Calculated properties

Within r2SCAN+D4+SOC, hexagonal Au3Zn [P-6m2] (remark: doubtful) is found to have a density of states within about 0.4 eV of the Fermi level of 0.375 states/eV per atom.